crystal	space group	method	result
KNi$_2$AlGe	P4/nmm, #129	r²SCAN+rVV10	unit cell volume 200.2 Å³; number of formula units Z 2; volume per atom 20.02 Å³
WO$_2$	Fm$\bar{3}$m, #225	DFT-PBEsol	unit cell volume 117.3 Å³; number of formula units Z 4
Li2HgSe2	C2/m	r²SCAN+rVV10	unit cell volume (10 atoms) 221.8 Å³
Mg3AlB8	P6/mmm	DFT (LDA)	unit cell volume (Z = 1) 107.2 Å³
Ga2AsBi	R3m	DFT-PBEsol	unit cell volume (hexagonal axes) 324.7 Å³; number of atoms in the cell 12
YN	P6$_3$/mmc, #194	DFT-PBEsol	unit cell volume 67.02 Å³; number of formula units Z 2
barite-type RbClO$_4$	-	r²SCAN+rVV10	unit cell volume (24 atoms) 382.3 Å³
LuYAl2O6	Imm2	DFT-PBEsol	unit cell volume 199.8 Å³; number of atoms in the cell 20
SrSb$_2$	P2$_1$/m, #11	DFT-PBEsol	unit cell volume 181.9 Å³; number of atoms in the cell 6
Sr$_3$Ga$_2$O$_6$	I4/mmm, #139	DFT-HSE06	unit cell volume (Z = 2) 298.8 Å³
ordered Sn$_{0.25}$Si$_{0.25}$Ge$_{0.5}$O$_2$	Pmmm, #47	DFT-PBEsol	unit cell volume (12 atoms) 117.4 Å³
SrNi$_2$Ge$_2$	I4/mmm, #139	PET-MAD-S 1.6 (machine-learned potential)	unit cell volume 178.2 Å³; number of formula units Z 2; volume per atom 17.82 Å³
Nb$_3$V	Fm$\bar{3}$m, #225	r²SCAN+rVV10	unit cell volume 272.8 Å³; number of formula units Z 4
In$_2$PAs	P$\bar{4}$m2, #115	DFT-PBE	unit cell volume 112.1 Å³; number of formula units Z 1
Ba$_2$Rh$_3$Cu	R$\bar{3}$m, #166	DFT-r2SCAN	unit cell volume (hexagonal axes) 362.0 Å³; number of atoms in the cell 18
Ga$_3$AlN$_2$P$_2$	Cm, #8	DFT-r2SCAN	unit cell volume 244.5 Å³; number of formula units Z 2
Pd$_2$AsP$_3$	P1, #1	PET-OMat-S (machine-learned potential)	unit cell volume 108.1 Å³; number of formula units Z 1
HfZrTiTe$_3$Se$_3$	Cm, #8	r²SCAN+D3(BJ)	unit cell volume 487.1 Å³; number of formula units Z 2
CaGaN	P4$_2$/mmc, #131	PET-OMAD-S (machine-learned potential)	unit cell volume 98.78 Å³; number of atoms in the cell 6
Th$_3$Si$_2$	P4/mbm, #127	DFT-r2SCAN	unit cell volume 257.2 Å³; number of atoms in the cell 10; volume per atom 25.72 Å³
Mn2Co4BeSi	P4/mmm	DFT-PBE	unit cell volume 84.96 Å³; number of formula units Z 1
Y$_7$MoNi$_8$Bi$_8$	F$\bar{4}$3m, #216	HSEsol	unit cell volume (96 atoms) 2025 Å³; volume per atom 21.09 Å³
ZnIn$_2$Te$_4$	P$\bar{4}$2m, #111	PET-OMAD-S (machine-learned potential)	unit cell volume 230.1 Å³; number of atoms in the cell 7
AuSi4P2	C2/m	DFT-r2SCAN	unit cell volume (Z = 2) 249.9 Å³
ScAl$_4$GaN$_6$	P3m1, #156	DFT-PBEsol	unit cell volume 134.6 Å³; number of atoms in the cell 12
Ra$_2$BaUO$_6$	P2$_1$/c, #14	DFT-r2SCAN	unit cell volume 384.6 Å³; number of formula units Z 2
defect chalcopyrite HgGa$_2$Se$_4$	I$\bar{4}$, #82	vdW-DF-cx	unit cell volume (14 atoms) 355.9 Å³
In$_4$P$_3$Sb	P$\bar{4}$3m, #215	DFT (LDA)	unit cell volume 213.8 Å³; number of formula units Z 1
MgMnSiO$_4$ olivine	-	r²SCAN+U	unit cell volume (28 atoms) 309.7 Å³
Sc4AsTeSe3	Cm	PET-OMAD-S (machine-learned potential)	unit cell volume 407.0 Å³; number of formula units Z 2
MgSc$_2$B$_6$	P6/mmm, #191	PET-MAD-S 1.6 (machine-learned potential)	unit cell volume (9 atoms) 88.81 Å³; volume per atom 9.868 Å³
Ge$_5$Si$_{11}$	Pm, #6	DFT-PBE	unit cell volume 342.7 Å³; number of formula units Z 1; volume per atom 21.42 Å³